DFT results

- TaSi₇C₈ (Cm, #8), neutral point defect V_Si (site 6 of 7), 32-atom supercell, referenced to the pure elements: WC (remark: doubtful: it includes the strain energy of another functional's geometry) formation energy 5.8 eV
- Ga4SnSb2Te (I-42m), Se substituting for Te, 1 in 4: r2SCAN+D3(BJ)-ATM energy of substitution -0.3 eV